Calculations on Pd4PtAu in P4/mmm with r²SCAN yield an energy of formation of -0.04 eV per atom.